Calculated properties

formula & symmetry & case & functional & plasma energy ħω_p from σ_1(ω) below 0.5 eV in dynamical mean-field theory [eV] \\
\hline
TiNbO4 & I41md & double counting: fixed, bands: r2scan, kelvin: 600, wavelength: 5000 & r2SCAN+DMFT at 600 K with no U on the anions and a fixed double counting, paramagnetic, from the conductivity under 0.5 eV & 3.18 \\